| Formula | Symmetry | Case | Functional | Remark | Result |
|---|---|---|---|---|---|
| monoclinic Bi2O3 (bismuth sesquioxide) | P21/c, #14 | C_O center, Wyckoff position 4e (0.22, 0.05, 0.34), at the chemical potential limit most favorable to the defect | r²SCAN with HSE06 band edges | further charges may be stable | E_f(q = +4, EF = E_VBM) -3.67 eV; E_f(q = +2, EF = E_VBM) 1.44 eV; E_f(q = +1, EF = E_VBM) 2.96 eV; E_f(q = 0, EF = E_VBM) 5.12 eV; E_f(q = -1, EF = E_VBM) 7.52 eV; E_f(q = -2, EF = E_VBM) 9.01 eV |
| Sb4O4(SO4)(OH)2 | Pca21 | F on O's site, site 4a at 0.12 0.49 0.59, in equilibrium with the phases into which the crystal would decompose | r²SCAN with HSE06 band edges | further charges may be stable | E_f(q = +1, EF = E_VBM) -1.43 eV; E_f(q = 0, EF = E_VBM) 1.88 eV; E_f(q = -1, EF = E_VBM) 4.65 eV |
| Ag2SnTe2S | Cmc21 | Te vacancy, in the growth that favours it most | r²SCAN+rVV10 with HSE06 band edges | further charges may be stable | E_f(q = 0, EF = E_VBM) 0.87 eV |
| brownmillerite Sr2In2O5 | Ima2, #46 | vanadium replacing In, Wyckoff position 4b at (0.25, 0.56, 0.03), most favourable chemical potential limit for the defect | r²SCAN with HSE06 band edges | further charges may be stable | E_f(q = +2, EF = E_VBM) -2.79 eV |
| trigonal PbAs2O6 | P-31m, #162 | F_O center, optimal growth conditions for forming the defect | r²SCAN with HSE06 band edges | - | E_f(q = +1, EF = E_VBM) -1.02 eV; E_f(q = 0, EF = E_VBM) 2.01 eV; E_f(q = -1, EF = E_VBM) 4.51 eV |
| HgCdS2 | Pmn21 | Hg vacancy, in the growth that favours it most | r²SCAN+rVV10 with HSE06 band edges | further charges may be stable | E_f(q = +4, EF = E_VBM) 0.59 eV; E_f(q = +2, EF = E_VBM) 0.77 eV; E_f(q = +1, EF = E_VBM) 1.47 eV; E_f(q = 0, EF = E_VBM) 1.81 eV; E_f(q = -2, EF = E_VBM) 3.19 eV |
| beta′-molybdic anhydride | - | v_O center, Wyckoff position 4e (0.21, 0.05, 0.5), at the chemical potential limit most favorable to the defect | r²SCAN with HSE06 band edges | further charges may be stable | E_f(q = +2, EF = E_VBM) -3.96 eV |
| triclinic Mg4ZrN4 | P-1, #2 | O_N center, Wyckoff position 2i (0.35, 0.34, 0.49), at the chemical potential limit that most favours the defect | r²SCAN with HSE06 band edges | further charges may be stable | E_f(q = +1, EF = E_VBM) -1.92 eV |
| orthorhombic Y3O4Br | Cmcm, #63 | v_Br center, optimal growth conditions for forming the defect | r²SCAN with HSE06 band edges | - | E_f(q = +1, EF = E_VBM) -3.15 eV; E_f(q = 0, EF = E_VBM) 1.01 eV; E_f(q = -1, EF = E_VBM) 5.91 eV; E_f(q = -2, EF = E_VBM) 11.75 eV; E_f(q = -3, EF = E_VBM) 18.11 eV |
| monoclinic MgZn7O8 | Cm, #8 | Zn_Mg center, optimal growth conditions for forming the defect | r²SCAN with HSE06 band edges | - | E_f(q = 0, EF = E_VBM) -0.10 eV |
| tetragonal Ag3BiO3 | I41, #80 | Bi_Ag center, 8b site (0.03, 0.59, 0.12), in equilibrium with the compound's decomposition products | r²SCAN with HSE06 band edges | further charges may be stable | E_f(q = +2, EF = E_VBM) -0.16 eV; E_f(q = +1, EF = E_VBM) 1.58 eV; E_f(q = 0, EF = E_VBM) 3.31 eV; E_f(q = -1, EF = E_VBM) 5.15 eV; E_f(q = -2, EF = E_VBM) 7.03 eV |
| anatase (titanium(IV) oxide) | - | Se_O center, optimal growth conditions for forming the defect | r²SCAN with HSE06 band edges | further charges may be stable | E_f(q = +3, EF = E_VBM) -3.77 eV; E_f(q = 0, EF = E_VBM) 2.94 eV |
| stannite-type copper cadmium tin sulphide | - | v_Cd center, optimal growth conditions for forming the defect | r²SCAN with HSE06 band edges | further charges may be stable | E_f(q = 0, EF = E_VBM) 2.15 eV; E_f(q = -1, EF = E_VBM) 2.24 eV; E_f(q = -2, EF = E_VBM) 2.58 eV |
| KTP-type potassium germanyl phosphate | - | v_K center, 4a site, fractional coordinates 0.11, 0.19, 0, growth limit where the defect forms most readily | r²SCAN with HSE06 band edges | further charges may be stable | E_f(q = 0, EF = E_VBM) 1.06 eV; E_f(q = -1, EF = E_VBM) 2.86 eV |
| LiB13C2 | Imma | interstitial H, in the growth that favours it most | r²SCAN with HSE06 band edges | - | E_f(q = +1, EF = E_VBM) -0.11 eV; E_f(q = -1, EF = E_VBM) 2.54 eV |
| trigonal MgZnSeS | P3m1, #156 | Tm_Zn center, optimal growth conditions for forming the defect | r²SCAN with HSE06 band edges | - | E_f(q = +1, EF = E_VBM) -1.42 eV; E_f(q = 0, EF = E_VBM) 1.40 eV; E_f(q = -1, EF = E_VBM) 4.90 eV |
| hexagonal BaAl(BO3)F2 (barium aluminum borate difluoride) | P-62c, #190 | Si_B center, optimal growth conditions for forming the defect | r²SCAN with HSE06 band edges | further charges may be stable | E_f(q = +1, EF = E_VBM) -3.45 eV; E_f(q = 0, EF = E_VBM) 2.99 eV; E_f(q = -1, EF = E_VBM) 8.80 eV |
| rhombohedral La2MgGeO6 | R-3, #148 | Ni_Mg center, optimal growth conditions for forming the defect | r²SCAN with HSE06 band edges | further charges may be stable | E_f(q = +2, EF = E_VBM) -3.01 eV; E_f(q = -1, EF = E_VBM) 5.15 eV; E_f(q = -2, EF = E_VBM) 9.91 eV |
| orthorhombic Er2HfS5 | Pnma, #62 | N_S center, 8d (0.1, 0.04, 0.66), at the defect's most favourable chemical potentials | r²SCAN with HSE06 band edges | - | E_f(q = +1, EF = E_VBM) 1.69 eV; E_f(q = 0, EF = E_VBM) 2.09 eV; E_f(q = -1, EF = E_VBM) 2.77 eV |
| Al2Ge2O7 | C2/c | interstitial O, in the growth that favours it most | r²SCAN with HSE06 band edges | - | E_f(q = +1, EF = E_VBM) 0.99 eV; E_f(q = 0, EF = E_VBM) 3.41 eV; E_f(q = -1, EF = E_VBM) 6.07 eV; E_f(q = -2, EF = E_VBM) 8.92 eV |
| orthorhombic LaCuHf2N4 | Cmcm, #63 | Hf_Cu center, in equilibrium with the host's decomposition products | r²SCAN with HSE06 band edges | further charges may be stable | E_f(q = +2, EF = E_VBM) 1.73 eV; E_f(q = +1, EF = E_VBM) 2.72 eV; E_f(q = 0, EF = E_VBM) 3.72 eV |
| rhombohedral Cd5SeS4 | R3m, #160 | F_Se center, optimal growth conditions for forming the defect | r²SCAN+rVV10 with HSE06 band edges | - | E_f(q = +1, EF = E_VBM) -0.40 eV; E_f(q = -1, EF = E_VBM) 2.68 eV |
| 3R-molybdenum(IV) selenide | - | Ta_Mo center, optimal growth conditions for forming the defect | r²SCAN+rVV10 with HSE06 band edges | - | E_f(q = 0, EF = E_VBM) 0.20 eV; E_f(q = -1, EF = E_VBM) 0.28 eV |
| cubic Mg6ZrO8 | Fm-3m, #225 | F_O center, Wyckoff position 24e (0.24, 0, 0), at the chemical potential limit most favorable to the defect | r²SCAN with HSE06 band edges | further charges may be stable; The perfect crystal gains by a distortion that a defect or a carrier set off in another calculation, so it is probably unstable at 0 K, and these numbers are for the undistorted form | E_f(q = +1, EF = E_VBM) -3.73 eV; E_f(q = 0, EF = E_VBM) 1.06 eV; E_f(q = -1, EF = E_VBM) 8.20 eV |